DFT results

Formula	Symmetry	System	Method	Remark	Result
Ta2MoCo	#225	-	r²SCAN	-	volume 15.6 Å³ per atom
Mg2BiBr	#63	-	r2SCAN+rVV10	-	mean electron effective mass 0.15 electron masses
monoclinic zirconium oxide	#14	oxygen–zirconium divacancy	HSE	the host may rearrange around v_O–v_Zr(0)	net spin moment (charge 0) 0 μB
ReAl5	#38	-	PET-OMat-S (machine-learned potential)	-	highest zone-centre vibration of the computed cell 392.6 cm⁻¹
olivine-type magnesium thioaluminate	-	Mg-site vacancy	r2SCAN with HSE06 band edges	further charges may be stable	unpaired electrons (charge +4) 0.00; unpaired electrons (charge +2) 0.00; unpaired electrons (charge 0) 0.00; unpaired electrons (charge -1) 1; unpaired electrons (charge -2) 0.00
Na2LiNpO4	#10	-	r2SCAN shifted to the HSE06 gap	-	refractive index at 589 nm (at 52° from c) 1.74; refractive index at 589 nm (at 36° from a) 1.95; refractive index at 589 nm (along b) 2.12
HfZrNb2N4	P-1	S substituting for N (next to 1 Hf, 3 Nb and 2 Zr), 1 in 16	r²SCAN	doubtful: the cells may differ in a second way, such as a distortion that only some of them made, so their differences needn't come from the stated change	mean distance from the doped site to its 6 nearest neighbours 2.493 Å
Y5GaS4	#87	-	r²SCAN	-	absorption of a small sphere in water (400 to 700 nm) 26 μm²/μm³; absorption of a small sphere in water (700 to 1350 nm) 12 μm²/μm³
NH4BeF3	P21/c	-	r2SCAN+rVV10	has imaginary modes; without LO-TO splitting	highest zone-center phonon frequency 3504 cm⁻¹
Hf0.87Al0.13O1.94 glass	-	-	r²SCAN	a learned potential made the glass	static dielectric constant 17.045
cesium aluminum chloride	#62	(100) face, top layer Cl, then Cs, from the bulk band edges	r2SCAN+rVV10	-	surface electron affinity 1.13 eV
Fe3Pt2Ni	#12	(100) face, thickness t = 19.2 Å	GAM	-	net magnetic moment 1.74 μB per atom
V2RuNiSn2	#122	lattice parameters set to Ta2RuNiSn2 values	HSE	-	calculated band gap 0.65 eV
La2AuZn4Ge3	#115	-	r²SCAN	-	mean Bader basin volume (La) 22.6 Å³; mean Bader basin volume (Au) 24.2 Å³; mean Bader basin volume (Zn) 15.2 Å³; mean Bader basin volume (Ge) 22.5 Å³
FeIn2TiO6	#1	-	r2SCAN+U	-	electron mass (at 14° from a) 0.38 m_e; electron mass (at 17° from [110]) 0.39 m_e; electron mass (at 5° from the normal to the ab plane) 0.54 m_e
Hg3TaSe2F6	C2/m	-	r2SCAN+rVV10	-	energy above hull 17 meV/atom; cohesive energy 3.83 eV/atom; density 7.25 g/cm³; formation energy with spin-orbit coupling -2.049 eV/atom
Sc2CoIr	#123	-	r²SCAN	-	mean interband ε2 from 800 to 2500 nm 36
cobalt monotelluride	#129	-	r²SCAN	-	magnetisation μ0M in r2SCAN 0.00 T
La3WO6(BO3)	#173	(11-20) face, top layer La, then La and 2 O	r²SCAN	-	surface energy 0.98 J/m²
ScNiCuSn	#216	-	r²SCAN	-	shear modulus 50.0 GPa; Young's modulus 133 GPa; Poisson ratio 0.33; density 7.66 g/cm³; hydrostatic bulk modulus 127 GPa; universal anisotropy index 1.6
SrScSi4N7	#186	300 K	r²SCAN	-	lattice thermal conductivity (a) 11 W/(m K); lattice thermal conductivity (b) 11 W/(m K); lattice thermal conductivity (c) 13 W/(m K)
C6H8CaO7	#12	-	r2SCAN+rVV10 shifted to the HSE06 gap	-	refractive index at 589 nm (at 10° from c) 1.63; refractive index at 589 nm (along b) 1.69; refractive index at 589 nm (at 28° from a) 2.31
Nb2Se9	#2	electron carriers	r2SCAN + SOC	The undoped crystal's own electrons and holes change the coefficient by 10 μV/K or more up to 10¹⁹ per cm³ at 900 K, and the second set's often at heavier doping and lower temperature too. Those values hang on the gap, and on giving electrons and holes the same relaxation time. r2SCAN usually makes a gap too narrow. HSE06 gives these bands a gap of 1.48 eV	Seebeck coefficient at 300 K (doping 1e+18 per cm³) -622 μV/K; Seebeck coefficient at 300 K (doping 1e+19 per cm³) -424 μV/K; Seebeck coefficient at 300 K (doping 1e+20 per cm³) -233 μV/K; Seebeck coefficient at 300 K (doping 1e+21 per cm³) -74 μV/K
Hf2MoCu	#123	-	PET-MAD-S 1.6 (machine-learned potential)	-	lowest optical phonon at the zone centre (negative if imaginary) 75.87 cm⁻¹
MnU2N3	#71	-	r²SCAN	-	interband ε2 (0.5 eV) 25; interband ε2 (0.75 eV) 25; interband ε2 (1 eV) 22; interband ε2 (1.25 eV) 17; interband ε2 (1.5 eV) 15; interband ε2 (2 eV) 9.7
barium tetrapolyphosphate	#2	-	r²SCAN	-	highest polar longitudinal frequency 1265 cm-1
Zr2Fe3Ge	#194	(10-12) face, top layer Zr, then 2 Fe, Zr and Fe	r²SCAN	-	moment within spheres of topmost atoms (Zr) 0.56 μB; moment within spheres of topmost atoms (Fe) 2.75 μB
Ni6GeAs	#123	-	r²SCAN	-	quadrupole coupling size (As) 7.96 MHz; highest NQR line (As) 3.98 MHz
silicon aluminum oxynitride glass (Al/(Si+Al) = 0.22, N/(N+O) = 0.49)	-	-	r2SCAN with HSE06's shift	a learned potential made the glass	calculated Tauc gap 5.097 eV; refractive index at 633 nm 1.798
CaFe2Br8	#12	-	r2SCAN+U+rVV10	-	largest spin moment within a sphere 3.86 μB
C4HCl2NO2	#14	-	r2SCAN+rVV10	-	mean Bader charge (C) 0.85 e; mean Bader charge (H) 0.55 e; mean Bader charge (O) -1.20 e; mean Bader charge (N) -1.34 e; mean Bader charge (Cl) -0.12 e
BiRhS	#198	electron carriers	r2SCAN + SOC	The undoped crystal's own electrons and holes change the coefficient by 10 μV/K or more up to 10¹⁹ per cm³ at 600 K and up to 10²⁰ at 900 K, and the second set's often at heavier doping and lower temperature too. Those values, of which some even have their sign reversed, hang on the gap, and on giving electrons and holes the same relaxation time. r2SCAN usually makes a gap too narrow. HSE06 gives these bands a gap of 0.74 eV	highest power factor over relaxation time (300 K) 25 ×10¹⁰ W/(m K² s); highest power factor over relaxation time (600 K) 62 ×10¹⁰ W/(m K² s); highest power factor over relaxation time (900 K) 85 ×10¹⁰ W/(m K² s)